Calculated properties

formula, space group, system, functional, remark, result
monoclinic NbAl6, "C2/m, No. 12", uniaxially strained by +0.8% along [001], HSE06, -, "DOS near E_F (about ±0.2 eV) 0.313 states/eV per atom; total energy per atom referenced to zero strain 0.521 meV/atom; σ (uniaxial, tension positive) 1.469 GPa"
rhombohedral ScAm(BO3)2, "R-3, No. 148", -, r2SCAN, -, Sc 3d orbital occupancy per atom 1.1; centroid of the occupied Sc 3d PDOS (E_VBM = 0) -4.91 eV; Am 6d orbital occupancy per atom 1.0; centroid of the occupied Am 6d PDOS (E_VBM = 0) -5.00 eV; Am 5f orbital occupancy per atom 6.2; centroid of the occupied Am 5f PDOS (E_VBM = 0) -0.72 eV
CrSbSe3, P21/m, -, r2SCAN+SOC, -, μ_orb of Sb (spins ∥ [2 0 −1]) -0.001 μ_B; μ_orb of Sb (spins ∥ [101]) -0.003 μ_B
tetragonal PH4Br, "P4/nmm, No. 129", "two-dimensional crystal, 1 ML", r2SCAN+D3(BJ), doubtful: two programs disagree under rVV10, direction-averaged hole mass m_h (harmonic mean) 1.540 m_0
orthorhombic RbCuUS3, "Cmcm, No. 63", -, r2SCAN, -, hull distance 0.0 meV/atom; cohesive energy E_c 4.67 eV/atom; crystal density 5.29 g/cm³; spin-orbit-corrected formation energy per atom -1.518 eV/atom
orthorhombic NbCrP, "Pnma, No. 62", "(001) surface plane, top layer Nb, then P", r2SCAN, -, displacement of surface niobium atoms away from the middle of the slab -0.17 Å
cubic HfRuSb, "F-43m, No. 216", -, r2SCAN, -, superconducting energy gap 0.62 meV; relative width of the superconducting gap distribution 17 %; London magnetic penetration depth 62 nm; ξ 71 nm; electronic heat capacity coefficient renormalised by electron-phonon coupling 13 mJ/(K² mol of formula units); N_↑(E_F) + N_↓(E_F) 1.06 per eV per atom
tetragonal Nd13Co18H24, "P4/mmm, No. 123", -, r2SCAN, -, cell volume per atom 13 A^3/atom
tetragonal Zr2Pt2InSb, "I-42d, No. 122", T = 600 K, r2SCAN, -, cubic-to-harmonic force ratio in percent at classical thermal displacements 19; % of heat-carrying phonon scattering from 4ph processes 9; coherences' conductivity κ_C as a percentage of total lattice thermal conductivity 6
triclinic NiCo3F8, "P1, No. 1", -, r2SCAN+U, -, mean on-site interatomic force constant (IFC) for Ni 225 N/m; mean on-site interatomic force constant (IFC) for Co 197 N/m; mean on-site interatomic force constant (IFC) for F 114 N/m
orthorhombic NbSn3, "Imm2, No. 44", -, r2SCAN, -, lightness (L*) 79; a* coordinate in CIELAB color space 3; yellowness (b*) -5; C* value in CIELAB color space 5
monoclinic Rb5Zr4F21, "P21, No. 4", -, r2SCAN shifted to the HSE06 gap, -, long-wavelength refractive index 1.48; optical permittivity ε_opt 2.19; refractive index at a wavelength of 589 nm 1.49; optical birefringence (λ → ∞) 0.012; Δn(589 nm) 0.012; Abbe number (ν_d) 86
tetragonal Sr2InGa, "P4/mmm, No. 123", -, r2SCAN, -, unscreened Drude plasma energy 1.90 eV; lowest plasmon energy ħω_pl 10.25 eV; Q_LSP (−ε′/ε″) at 633 nm 0.69; solar-weighted absorptance of an optically thick sample 33 %; luminous transmittance of a 10 nm thick film 35 %; spectral width of the indefinite-permittivity range 0.00 eV
tetragonal Ni21Zn2B20, "I4/mmm, No. 139", -, r2SCAN, -, Ni 3d orbital occupancy per atom 8.8; normalized first moment of the occupied Ni 3d projected density of states about E_F -2.46 eV; Zn 3d orbital occupancy per atom 10; normalized first moment of the occupied Zn 3d projected density of states about E_F -7.59 eV; B 2p orbital occupancy per atom 2.8; normalized first moment of the occupied B 2p projected density of states about E_F -6.05 eV
ZrMoN, P4/nmm, at 12 GPa, HSE06, -, calculated band-gap energy 0.0 eV
tetragonal FrLaTe4, "P4/nbm, No. 125", -, r2SCAN+rVV10, -, La 5d orbital occupancy per atom 1.9; La 4f orbital occupancy per atom 0.2; centroid of the occupied La 4f PDOS (E_VBM = 0) -1.57 eV; Te 5s orbital occupancy per atom 1.8; centroid of the occupied Te 5s PDOS (E_VBM = 0) -11.01 eV; Te 5p orbital occupancy per atom 4.4
cubic CdS(111)A/SnSb2Te4(0001), -, -, r2SCAN+rVV10, -, work of separation 0.370 J m⁻²; shortest interatomic distance across the interface 3.12 Å; interface dipole potential step ΔV 0.536 eV
glassy SnGeSe (atomic ratio Sn:Ge:Se = 15:12:73), -, -, r2SCAN+rVV10, a learned potential made the glass, mass per unit volume 4.568 g/cm³; Young's modulus E 16.929 GPa; ⟨CN⟩ 2.563; average bond length d_avg 2.469 Å; formation energy per atom -0.188 eV/atom
hexagonal Mg14FeSb, "P-6m2, No. 187", -, r2SCAN, -, N(E_F) 0.41 per eV per atom
tetragonal Cr3FeIr12, "P4/mmm, No. 123", -, r2SCAN, "metallic, and in good metals electrons carry most of the heat", bulk/shear modulus ratio 1.54; longitudinal wave velocity 5.52 km s⁻¹; transverse speed of sound 3.26 km s⁻¹; average elastic wave velocity v_m 3.61 km s⁻¹; T_D 448 K; minimum lattice thermal conductivity 1.2 W/m·K
monoclinic K3Cu8Te2S4, "C2/m, No. 12", -, r2SCAN, -, single-crystal elastic constant C46 1.5 GPa
CuZnW2O8, P1, -, r2SCAN, -, single-crystal elastic constant C44 63.8 GPa; single-crystal elastic constant C55 37.8 GPa; single-crystal elastic constant C66 70.2 GPa; single-crystal elastic constant C14 -12.0 GPa; single-crystal elastic constant C15 -40.5 GPa; single-crystal elastic constant C16 -29.2 GPa
orthorhombic CrIr2Rh, "Ama2, No. 40", -, PBEsol+DMFT, -, largest long-lived d-shell local moment in the paramagnetic state 0.650 μ_B; maximum equal-time d-shell moment 2.196 μ_B; QP mass enhancement 1.344
orthorhombic LiH2PO4, "Pna21, No. 33", -, r2SCAN, -, "single-axis rms displacement u_rms (Li, 298 K) 0.120 Å; single-axis rms displacement u_rms (H, 298 K) 0.162 Å; single-axis rms displacement u_rms (P, 298 K) 0.098 Å; single-axis rms displacement u_rms (O, 298 K) 0.123 Å"
"ZnGa2O4(100)/InGaO3(11-20) junction, coincidence cell 2", -, -, r2SCAN+rVV10 with HSE06 band edges, -, E_v(ZnGa2O4) - E_v(InGaO3) -0.433 eV; E_c(ZnGa2O4) - E_c(InGaO3) 0.689 eV
Ca3ZnIn, Cmcm, -, r2SCAN, -, modulus of the indium nuclear quadrupole coupling e²Qq/h 38.2 MHz; In NQR frequency ν_NQR (highest line) 6.36 MHz
tetragonal Cs2TlCd2Cl7, "I4/mmm, No. 139", -, r2SCAN+rVV10, -, hull distance 27 meV/atom; cohesive energy E_c 3.04 eV/atom; crystal density 4.31 g/cm³; spin-orbit-corrected formation energy per atom -1.711 eV/atom
orthorhombic Ag5Se, "Cmmm, No. 65", -, r2SCAN, "metallic, and in good metals electrons carry most of the heat", bulk/shear modulus ratio 4.29; longitudinal wave velocity 3.51 km s⁻¹; transverse speed of sound 1.48 km s⁻¹; average elastic wave velocity v_m 1.68 km s⁻¹; T_D 190 K; minimum lattice thermal conductivity 0.52 W/m·K
rhombohedral Tl6WO12, "R-3, No. 148", -, r2SCAN shifted to the HSE06 gap, -, calculated energy difference ΔE (absorption onset minus band gap) 0.44 eV; threshold energy for direct absorption of 10 per micrometer 2.91 eV; direct absorption coefficient at 589 nm 2.1 per μm; theoretical maximum power conversion efficiency of a 0.5 μm thick solar cell from direct absorption 19.8 %
monoclinic InTeS, "P21/c, No. 14", -, PBEsol, -, cell volume per atom 27 A^3/atom
tetragonal MnFeRu2, "P4/mmm, No. 123", -, r2SCAN, -, average net Bader charge per Mn atom 0.71 e; average net Bader charge per Fe atom 0.53 e; average net Bader charge per Ru atom -0.62 e
tetragonal RbTl2VSe4, "I-42m, No. 121", -, r2SCAN+rVV10 shifted to the HSE06 gap, -, "refractive index for 589 nm light polarised normal to the c axis 3.48; n (E ∥ c, λ = 589 nm) 2.77"